barium nickel rhodium oxide Ba2NiRhO6 in Fm-3m | r²SCAN+U shifted to the HSE06 gap | direct optical absorption coefficient α at λ = 589 nm: 36 per μm | ideal solar cell efficiency for a 0.5 μm thick absorber with direct absorption only: 30.6 %
thallium silver hafnium telluride TlAg3HfTe4 in P-43m | r²SCAN+rVV10 shifted to the HSE06 gap | direct optical absorption coefficient α at λ = 589 nm: 0.00 per μm | ideal solar cell efficiency for a 0.5 μm thick absorber with direct absorption only: 6.1 %
intermetallic HfNiPb in F-43m | r²SCAN shifted to the HSE06 gap + SOC | direct optical absorption coefficient α at λ = 589 nm: 45 per μm | ideal solar cell efficiency for a 0.5 μm thick absorber with direct absorption only: 1.8 %
Y3Cu3Sb4 in I-43d | r²SCAN shifted to the HSE06 gap | direct optical absorption coefficient α at λ = 589 nm: 55 per μm | ideal solar cell efficiency for a 0.5 μm thick absorber with direct absorption only: 18.0 %